When PtAgAu14 in Amm2 is calculated with DFT (r2SCAN), the states at Fermi level with spin-orbit coupling is 0.39 per eV per atom.

We ran DFT (r2SCAN) on BaGaGeH in P3m1, trigonal and found that its rms displacement at 298 K (Ba, c) is 0.105 Å, its rms displacement at 298 K (Ba, perpendicular to c) is 0.092 Å, its rms displacement at 298 K (Ga, c) is 0.098 Å, its rms displacement at 298 K (Ga, perpendicular to c) is 0.089 Å, its rms displacement at 298 K (Ge, c) is 0.110 Å and its rms displacement at 298 K (Ge, perpendicular to c) is 0.084 Å.

We ran r2SCAN+rVV10 on SnSiTe$_{3}$ in C2/m, monoclinic and found that its calculated band gap is 0.08 eV.

When Ge$_{3}$Sn in P-6m2, hexagonal is calculated with hybrid DFT (HSE06), the calculated band gap is 0.00 eV.

When Ag$_{3}$Al in Imm2, orthorhombic is calculated with DFT (r2SCAN), the nearest neighbours (Ag–Al) is 2.74 Å.

When K2AuOH in P21/m is calculated with DFT (r2SCAN), the volume is 23.1 Å³ per atom.

We ran DFT (r2SCAN) on BaTi$_{2}$As$_{2}$ in I4/mmm, tetragonal and found that its energy of formation is -1.08 eV per atom.

When AsPO$_{5}$ in P2$_{1}$2$_{1}$2$_{1}$, orthorhombic is calculated with DFT (r2SCAN), the largest Pockels coefficient is 0.37 pm/V, the largest n3r is 2.03 pm/V and the largest n3r over the permittivity along the field is 0.27 pm/V.

When C30H36Br2N2O4 in P-1 (at 1.5 GPa) is calculated with PET-OMAD-S+D3(BJ) (machine-learned potential) (remark: without LO-TO splitting), the top optical phonon is 3086 cm⁻¹.

We ran r2SCAN+rVV10 on Pb2EuI6 in R-3m and found that its site moments (Eu) is 6.93 μB.

We ran hybrid DFT (HSE06) on dibarium stannate in Pbam, orthorhombic (remark: doubtful: it includes the strain energy of another functional's geometry) and found that its energy of formation is -2.26 eV per atom.

When Sr$_{2}$Zn$_{2}$O$_{2}$TeSe in P3m1, trigonal is calculated with DFT (r2SCAN), the mean longitudinal polar phonon is 34 meV.